Task: estimate the HSE06 result for FrZn3F9 (space group P6/mmm).
Answer: theoretical VBM–CBM gap 0.00 eV

Q: What does PBEsol give for the YCuS2 (11-20) surface (space group P3m1) (5.8 Å thin film)?
A: The γ_surf is 0.80 J/m2.

Q: What does r²SCAN+rVV10 with HSE06 band edges give for a native Se interstitial in ordered Mg0.5Zn0.5Se (space group R3m)?
A: The double donor level (2+/1+) above Ev is 0.08 eV, the double donor level (2+/1+) below Ec is 2.68 eV, the donor level (1+/0) above Ev is 0.53 eV and the donor level (1+/0) below Ec is 2.24 eV.

Q: What does r2SCAN give for Fe7Ni2 (space group P-3m1)?
A: The shear modulus is 89 GPa and the Young's modulus E is 229 GPa.

Task: estimate the r²SCAN with HSE06 band edges result for Mg incorporated on the La sublattice in Ca2LaNbO6 (space group R3) (remark: further charges may be stable).
Answer: PL FWHM (300 K, electron capture, initial charge 0) 0.72 eV

Task: estimate the r²SCAN+rVV10 with HSE06 band edges result for cubic ZnS(100)/monoclinic AlGa3N4(010) [wurtzite (11-20)].
Answer: valence band offset Ev(ZnS) − Ev(AlGa3N4) -0.190 eV and conduction band offset Ec(ZnS) − Ec(AlGa3N4) -0.519 eV

Q: What does r2SCAN give for NaLuSb2O6 (space group R3) (in the unit cell of NaLuBi2O6)?
A: The static dielectric constant is 16.2.

Q: What does r²SCAN+rVV10 give for C10H10N2O4 (space group P-1)?
A: The E above hull is 298 meV/atom, the cohesive energy of the solid is 4.93 eV atom⁻¹ and the density is 1.50 g/cm^3.

Q: What does r2SCAN give for the (001) surface of SrRuO4 (space group I41/a) (ending in 2 O over SrRu, from the bulk band edges)?
A: The surface electron affinity χ is 4.53 eV.

Task: estimate the HSE06 result for FeZrCl6 (space group C2/c).
Answer: theoretical monolayer band gap 3.29 eV

Q: What does r²SCAN + spin-orbit coupling give for stannite-type Cu2ZnSiSe4 (remark: The undoped crystal's own electrons and holes change the coefficient by 10 μV/K or more up to 10¹⁸ per cm³ at 900 K, and the second set's often at heavier doping and lower temperature too. Those values hang on the gap, and on giving electrons and holes the same relaxation time. r2SCAN usually makes a gap too narrow. HSE06 gives these bands a gap of 1.50 eV)?
A: The intrinsic σ/τ along the a axis at 600 K is 0.0025 ×10¹⁸ per Ω m s, the intrinsic σ/τ along the a axis at 900 K is 0.061 ×10¹⁸ per Ω m s, the relaxation-time-normalized electrical conductivity of the undoped crystal parallel to the c axis at 600 K is 0.0022 ×10¹⁸ per Ω m s and the relaxation-time-normalized electrical conductivity of the undoped crystal parallel to the c axis at 900 K is 0.053 ×10¹⁸ per Ω m s.

Q: What does r²SCAN+rVV10 give for UP2S6 (space group P42/m) (evaluated at temperature T = 600 K)?
A: The lattice thermal conductivity along the a axis is 0.99 W m-1 K-1, the lattice contribution to the b-axis thermal conductivity is 0.99 W m-1 K-1 and the LTC along the c-axis is 1.3 W m-1 K-1.

Q: What does HSE06 + spin-orbit coupling give for hole carriers in Cu2CdO4 (space group I41/a)?
A: The peak thermoelectric power factor per relaxation time at 300 K is 9.3 ×10¹⁰ W/(m K² s), the peak thermoelectric power factor per relaxation time at 600 K is 17 ×10¹⁰ W/(m K² s) and the peak thermoelectric power factor per relaxation time at 900 K is 19 ×10¹⁰ W/(m K² s).

Task: estimate the MACE-MPA-0 (machine-learned potential) result for Y6FeO12 (space group R-3).
Answer: G_Hill 43.42 GPa, E_Hill 117.3 GPa, single-crystal elastic constant C11 190.3 GPa, single-crystal elastic constant C12 105.7 GPa, single-crystal elastic constant C13 90.74 GPa and single-crystal elastic constant C33 220.9 GPa

Task: estimate the r2SCAN result for NbVMn2 (space group Fm-3m) (remark: metallic, and in good metals electrons carry most of the heat).
Answer: bulk-to-shear modulus ratio 1.65, longitudinal acoustic velocity 4.91 km s⁻¹, transverse speed of sound 2.84 km s⁻¹, mean sound velocity vm 3.15 km s⁻¹, Debye temperature TD 387 K and minimum lattice thermal conductivity κ_min 1.0 W m-1 K-1

Q: What does Boltzmann equation in r²SCAN give for Ag2MgSiSe3S (space group Cm)?
A: The fraction of the phonon thermal conductivity carried by interband tunneling at 300 K (r2SCAN BTE) is 22.00 %, the ratio of κL in the most conductive direction to that in the least conductive at 300 K (Boltzmann transport, r²SCAN) is 1.44, the smallest eigenvalue of the κL tensor at 300 K (r2SCAN-BTE) is 0.60 W m-1 K-1, the average frequency-normalised phonon linewidth at 300 K (Boltzmann transport, r2SCAN) is 6.83 % and the directionally averaged lattice thermal conductivity κL at 300 K from the r2SCAN phonon BTE is 0.72 W m-1 K-1.

Task: estimate the r²SCAN+rVV10 result for SrAgMnTe3 (space group P21/m) (remark: metallic, and in good metals electrons carry most of the heat).
Answer: bulk-to-shear modulus ratio 3.49, longitudinal acoustic velocity 2.85 km s⁻¹, transverse speed of sound 1.30 km s⁻¹, mean sound velocity vm 1.46 km s⁻¹, Debye temperature TD 144 K and minimum lattice thermal conductivity κ_min 0.33 W m-1 K-1

Task: estimate the Boltzmann equation in PET-OMat, on a structure that the potential relaxed and DFT didn't result for GdBiTi2O7 (space group P21) (temperature: 300).
Answer: MLIP-predicted mean relative line width of the phonon modes at 300 K from the Peierls-Boltzmann equation 5.58 %, off-diagonal share of the lattice thermal conductivity at 300 K in an MLIP-based BTE calculation 70.95 %, Γ_4ph/Γ_total of heat-carrying modes (300 K, BTE, ML potential) 11.6 % and phonon mean free path at which the normalized cumulative κL reaches 0.5 (BTE with an MLFF, T = 300 K) 1.4 nm

Q: What does r²SCAN+rVV10 give for amorphous Si37B34Y29 oxide (remark: a learned potential made the glass)?
A: The high-frequency dielectric constant is 2.74 and the static dielectric constant κ is 7.97.

Task: estimate the r2SCAN result for CsLaCdS3 (space group Cmcm).
Answer: CBM effective mass 0.35 m₀

Task: estimate the r2SCAN result for the Ca–Fe complex (Ca_Ga–Fe_Ga) in β-Ga2O3.
Answer: donor level (1+/0) above Ev 0.53 eV and acceptor level (0/1−) above Ev 1.11 eV

Task: estimate the optB86b-vdW result for Mo2Ru2CoIrSi6 (space group Fmm2) (applied [010]–[001] shear of +3.6%).
Answer: mean density of states in a window of roughly ±0.4 eV centred on EF 0.440 states/eV per atom

Q: What does r2SCAN give for the MgIn2Te4 (101) surface (space group I-4)?
A: The γ_surf is 0.37 J/m2.

Task: estimate the r2SCAN result for V4GeC2S (space group P-6m2).
Answer: net magnetic moment μ 0.00 μB per atom